First-principles data

At the r2SCAN level, Mo2VSi3 (Amm2) shows a cell volume (12 atoms) of 164.4 Å³. At the r2SCAN level, HfTi5Mo2Ga4 (C2/m) shows a cell volume of 385.7 Å³ and a number of formula units Z of 2. According to r2SCAN, Hf3Zr2O10 (I4/mmm) has a cell volume of 323.3 Å³ and a number of formula units Z of 2. At the PBE level, Cs2NiCl4 (I4/mmm) shows a cell volume of 429.1 Å³ and a number of formula units Z of 2. According to PBEsol, NbW2Mo (Cmm2) has a cell volume of 127.9 Å³, a number of atoms in the cell of 8 and a volume per atom of 15.99 Å³. At the rev-vdW-DF2 level, BaLaC12 (P4/mmm) shows a cell volume of 209.0 Å³ and a number of formula units Z of 1. According to r2SCAN, GaAl2Te3 (C2/m) has a cell volume (Z = 4) of 788.6 Å³. At the MACE-MPA-0 (machine-learned potential) level, Mg2YTaO6 (R3) shows a cell volume (hexagonal axes) of 361.4 Å³ and a number of formula units Z of 3. According to r2SCAN, Na2ZrSeO6 (R-3) has a cell volume (hexagonal axes) of 331.2 Å³ and a number of atoms in the cell of 30. At the PET-MAD-S 1.6 (machine-learned potential) level, orthorhombic Ni3Sn2 shows a cell volume of 296.8 Å³ and a number of atoms in the cell of 20. According to r2SCAN, CsLiO8BrCl (R3m) has a cell volume (hexagonal axes, 36 atoms) of 558.9 Å³ and a volume per atom of 15.53 Å³. At the r2SCAN level, lithium orthomolybdate (P-42m) shows a cell volume of 90.72 Å³, a number of atoms in the cell of 7 and a volume per atom of 12.96 Å³. At the PET-MAD-S 1.6 (machine-learned potential) level, aluminium nitride shows a cell volume (Z = 2) of 41.62 Å³. At the SOGGA level, Np2TaRh9 (P-3m1) (remark: doubtful: the cell isn't fully relaxed) shows a cell volume of 178.4 Å³ and a number of formula units Z of 1. At the r2SCAN+D4 level, calcium dihydroxide (P-3m1) shows a cell volume of 53.00 Å³ and a number of formula units Z of 1. At the r2SCAN+rVV10 level, SmOAt (P4/nmm) shows a cell volume (Z = 2) of 155.3 Å³ and a volume per atom of 25.89 Å³. According to SevenNet-l3i5+D3(BJ) (machine-learned potential), Mg2HgZnSe4 (Cm) has a cell volume (16 atoms) of 416.0 Å³. According to r2SCAN+rVV10, Ga2Se2S (Cc) has a cell volume of 469.4 Å³, a number of formula units Z of 4 and a volume per atom of 23.47 Å³. At the optPBE-vdW level, PbGe9 (I-4m2) shows a cell volume of 519.1 Å³ and a number of atoms in the cell of 20. At the PBEsol level, RbCsI2O6 (Pm) shows a cell volume of 188.2 Å³ and a number of formula units Z of 1. At the r2SCAN level, ScIrSi (Pnma) shows a cell volume of 190.9 Å³ and a number of formula units Z of 4. According to HSE06, PbCm2S4 (I-42d) has a cell volume (28 atoms) of 636.4 Å³. According to PBEsol, Y2BiTe (R-3m) has a cell volume (hexagonal axes, Z = 3) of 351.1 Å³. According to rigid-ion Morse (force field), SnSi2O6 (C2) has a cell volume (18 atoms) of 266.8 Å³.